{"compound": "Hg1 I1 K1", "space_group": "P4/nmm", "method": "HSE06", "unit cell volume (Z = 2) [Å³]": 345.4}
{"compound": "Cu4Ga3Sn3", "space_group": "P3m1", "method": "PBEsol", "volume of the unit cell (Z = 1) [Å³]": 177.0, "volume per atom [Å³]": 17.70}
{"compound": "Cs1 Mn1 O2", "space_group": "I-4", "method": "r²SCAN+U", "unit cell volume [Å³]": 302.4, "number of formula units Z": 4}
{"compound": "As1 Cu3 S4", "space_group": "I-42m", "method": "PET-OMAD-S (machine-learned potential)", "volume of the unit cell (Z = 2) [Å³]": 284.4, "volume per atom [Å³]": 17.78}
{"compound": "Ge5 P8 Si1", "space_group": "Pm", "method": "PET-OMat-S (machine-learned potential)", "cell volume (14 atoms) [Å³]": 325.6}
{"compound": "Cu2 Ni1", "space_group": "Cmcm", "method": "r2SCAN", "cell volume V (12 atoms) [Å³]": 132.7, "volume per atom [Å³]": 11.06}
{"compound": "Ge2 N4 Si1", "space_group": "Imma", "method": "SevenNet-0+D3(BJ) (machine-learned potential)", "cell volume V (28 atoms) [Å³]": 265.3}
{"compound": "Pt6GeSi2", "space_group": "P-62m", "method": "PBEsol", "unit cell volume (Z = 1) [Å³]": 132.5}
{"compound": "Cs2TiGe3O9", "space_group": "P63/m", "method": "PET-MAD-S 1.6 (machine-learned potential)", "conventional cell volume [Å³]": 471.2, "number of atoms in the cell": 30}
{"compound": "Hg5 O4 S5", "space_group": "I-4", "method": "r²SCAN+rVV10", "unit cell volume (28 atoms) [Å³]": 551.3, "volume per atom [Å³]": 19.69}
{"compound": "Ag3 La2 Sc1", "space_group": "P4/mmm", "method": "r²SCAN+D3(BJ)+SOC", "conventional cell volume (Z = 1) [Å³]": 144.9}
{"compound": "K2 Na1 S2 Sb1 Se2", "space_group": "Fmm2", "method": "PBEsol", "cell volume V [Å³]": 884.7, "number of formula units Z": 4, "volume per atom [Å³]": 27.65}
{"compound": "Al1 Ga3 In2 N6", "space_group": "Cm", "method": "SevenNet-l3i5 (machine-learned potential)", "volume of the unit cell (Z = 2) [Å³]": 309.9, "volume per atom [Å³]": 12.91}
{"compound": "Nb1 Ru1 Sn1", "space_group": "F-43m", "method": "r2SCAN", "unit cell volume (12 atoms) [Å³]": 237.0, "volume per atom [Å³]": 19.75}
{"compound": "double perovskite barium yttrium tantalate", "space_group": "Fm-3m", "method": "PBEsol", "unit cell volume (Z = 4) [Å³]": 597.1, "volume per atom [Å³]": 14.93}
{"compound": "Mg1 Ni2 Si2 Y1", "space_group": "P-3m1", "method": "r2SCAN", "volume of the conventional unit cell [Å³]": 93.57, "number of atoms in the cell": 6}